DFT results

[r2SCAN+rVV10] YMnTe3 (space group P21/m, monoclinic): ρλ along the worst axis = 79.0 ×10⁻¹⁶ Ω m², current spin polarisation P = 91 %
[SCAN] Hf2Cr3Mn (space group R-3m, rhombohedral): near-Fermi-level density of states (DOS, window half-width ≈ 0.2 eV) = 0.608 states/eV per atom
[r2SCAN+rVV10 with HSE06 band edges] Cd3Se2S (space group Cc, monoclinic), interstitial selenium, under the most favorable growth conditions for the defect: defect formation enthalpy with the Fermi energy at midgap = 1.72 eV
[r2SCAN meta-GGA] SrAl2SiO3N2 (space group P212121, orthorhombic), evaluated at temperature T = 300 K: a-axis lattice thermal conductivity = 3.0 W/(m K), lattice thermal conductivity along [010] = 3.1 W/(m K), c-axis lattice thermal conductivity = 2.2 W/(m K)
[r2SCAN meta-GGA] YBi2F11 (space group Ibam, orthorhombic): density of states at the Fermi level with spin-orbit coupling = 0.06 per eV per atom
[r2SCAN meta-GGA] CdCr/Al2O3 interface (remark: a learned potential made the glass): vacuum WF of the gate electrode with the dielectric removed = 3.906 eV, rigid work of separation = 0.848 J m⁻²
[r2SCAN meta-GGA] CrRhPt2 (space group P4/mmm, tetragonal): ρλ along the worst axis = 5.78 ×10⁻¹⁶ Ω m², current spin polarisation P = 36 %
[G0W0@r2SCAN] perovskite CaTiO3 (space group Pnma, orthorhombic): calculated direct QP gap (G₀W₀+SOC) = 4.28 eV, calculated Eg,dir − Eg (G0W0+SOC) = 0.00 eV
[r2SCAN+rVV10] Ge2SeS3 (space group Cm): mean on-site force constant Φii of Ge = 262 N/m, mean on-site force constant Φii of Se = 136 N/m, mean on-site force constant Φii of S = 150 N/m
[r2SCAN meta-GGA] BaLaSn (space group I4/mmm, tetragonal): reflectance dip wavelength = 680 nm, dip reflectance = 37 %
[r2SCAN+rVV10] CuAl2PN4 (space group I-42m, tetragonal): volume = 9.9 A^3/atom
[r2SCAN meta-GGA] TaNb2P3 (space group Imm2, orthorhombic): calculated energy gap = 0.00 eV